## Co-Sn compound Co$_3$Sn$_4$ (C2/m)
r2SCAN results
unit cell volume (14 atoms): 251.2 Å³

## SO2Cl2 (Fdd2)
MACE-MPA-0+D3(BJ) (machine-learned potential) results
remark: doubtful: it relaxed to a cell whose proportions differ from the given one's by over 8%
unit cell volume (Z = 8): 909.2 Å³